Computed values

Within DFT-PBE, cinnabar-type mercuric telluride is found to have a unit cell volume of 202.6 Å³ and a number of formula units Z of 3. Within revTPSS, LaYPt2B2N2 (space group P4mm) is found to have a cell volume V (Z = 1) of 109.3 Å³ and a volume per atom of 13.66 Å³. Within SevenNet-0 (machine-learned potential), tetragonal ZrSiO₄ (zirconium orthosilicate) (space group I-4m2, #119) is found to have a cell volume V of 143.3 Å³, a number of formula units Z of 2 and a volume per atom of 11.94 Å³. monoclinic Ti₄Zn₂In₃ (space group C2/m, #12) was studied in DFT-r2SCAN, where its volume of the unit cell equals 325.8 Å³ and its number of atoms in the cell equals 18. Within PET-MAD-S 1.6 (machine-learned potential), tetragonal BaCdBiF (space group P4/nmm, #129) is found to have a unit cell volume (Z = 2) of 215.8 Å³. LuC3O6H3 (space group R3m) was studied in DFT-r2SCAN, where its conventional cell volume (hexagonal axes, 39 atoms) equals 355.4 Å³ and its volume per atom equals 9.113 Å³. Within DFT-r2SCAN, orthorhombic lanthanum tantalate is found to have a cell volume V of 328.3 Å³, a number of formula units Z of 4 and a volume per atom of 13.68 Å³. Within rVV10, triclinic C₆H₁₀Cl₄N₄Sn (space group P-1, #2) is found to have a conventional cell volume (Z = 1) of 336.4 Å³. Within DFT-PBE, MS2-LiB (space group P63/mmc) is found to have a conventional cell volume of 90.72 Å³ and a number of atoms in the cell of 8. orthorhombic RuCu₂Al₃ (space group Fmm2, #42) was studied in DFT-PBEsol, where its cell volume V (24 atoms) equals 325.1 Å³. Within DFT (LDA), PbHg2S3 (space group Cc) is found to have a conventional cell volume of 602.2 Å³, a number of atoms in the cell of 24 and a volume per atom of 25.09 Å³. Ca3PCl3 (space group Cmmm) was studied in DFT-HSE06, where its volume of the conventional unit cell (Z = 2) equals 370.0 Å³. RaBaS2 (space group R-3m) was studied in DFT-HSE06, where its conventional cell volume (hexagonal axes, Z = 3) equals 412.8 Å³. monoclinic Y₆In₃PN₂ (space group C2/m, #12) was studied in r²SCAN+SOC, where its unit cell volume equals 546.4 Å³, its number of formula units Z equals 2 and its volume per atom equals 22.77 Å³. Within DFT-r2SCAN, rhombohedral ordered Mg₀.₄Cd₀.₆S₀.₈Se₀.₂ (space group R3m, #160) is found to have a volume of the unit cell (hexagonal axes, 30 atoms) of 748.7 Å³. Within PET-OMAD-S (machine-learned potential), hexagonal ScNbN₂ (space group P6₃/mmc, #194) is found to have a cell volume (8 atoms) of 84.69 Å³. Within DFT-PBEsol, monoclinic CsKLa₂O₄ (space group C2/m, #12) is found to have a cell volume V of 312.5 Å³ and a number of formula units Z of 2. Within DFT-r2SCAN, cubic TiVFeCo (space group F-43m, #216) is found to have a unit cell volume of 202.1 Å³ and a number of formula units Z of 4. Within DFT-HSE06, orthorhombic In₃Ga₂PAs₄ (space group Imm2, #44) is found to have a cell volume of 511.5 Å³ and a number of formula units Z of 2. monoclinic TaNbP₂ (space group Pc, #7) was studied in LAK, where its unit cell volume equals 130.5 Å³ and its number of formula units Z equals 2. hexagonal CrN₂ (chromium dinitride) (space group P-6m2, #187) was studied in DFT-PBEsol, where its volume of the unit cell equals 22.98 Å³ and its number of formula units Z equals 1. rhombohedral AlSi₃PSe₆ (space group R3m, #160) was studied in r²SCAN+rVV10, where its cell volume V (hexagonal axes, 33 atoms) equals 861.6 Å³. monoclinic TiVS₄ (space group P2/m, #10) was studied in r²SCAN+D3(BJ), where its conventional cell volume equals 108.8 Å³, its number of formula units Z equals 1 and its volume per atom equals 18.14 Å³. Within r²SCAN+rVV10, monoclinic YbLu₂Te₄ (space group C2/m, #12) is found to have a cell volume of 460.3 Å³ and a number of formula units Z of 2. Within PET-OMat-S (machine-learned potential), triclinic InAsS₃Se (space group P1, #1) is found to have a volume of the unit cell of 174.3 Å³ and a number of atoms in the cell of 6. Within DFT-PBEsol, GaAl2N3 (space group Pmmn) is found to have a unit cell volume of 103.9 Å³ and a number of formula units Z of 2. Within WC, AgZnN (space group F-43m) is found to have a unit cell volume of 157.7 Å³, a number of atoms in the cell of 12 and a volume per atom of 13.14 Å³. Within r²SCAN+rVV10, tetragonal AgRuF₆ (space group P4₂/mcm, #132) is found to have a unit cell volume (Z = 2) of 214.6 Å³ and a volume per atom of 13.41 Å³. Within DFT-PBEsol, tetragonal AgAlSe₂ (silver aluminum diselenide) (space group P-4m2, #115) is found to have a cell volume of 96.22 Å³ and a number of atoms in the cell of 4. Within DFT-r2SCAN, KZn2(BO3)Br2 (space group R32) is found to have a conventional cell volume (hexagonal axes, Z = 3) of 605.9 Å³. cubic Na₂WO₄ (disodium tungstate) (space group Fd-3m, #227) was studied in revTPSS, where its cell volume (Z = 8) equals 770.6 Å³. orthorhombic ordered Sr₁.₅Ca₀.₅GeO₄ (space group Amm2, #38) was studied in DFT-r2SCAN, where its conventional cell volume equals 356.3 Å³ and its number of atoms in the cell equals 28.